First-principles data

DFT-PBEsol gives alpha-copper gallium oxide (+1.2% biaxial strain in the (0001) plane) a lowest zone-center optical phonon frequency (negative if imaginary) of 131.5 cm-1, a mean κ_lat (T = 300 K) of 24.14 W/m·K and an in-plane (⊥ c) lattice thermal conductivity at room temperature of 17.78 W/m·K.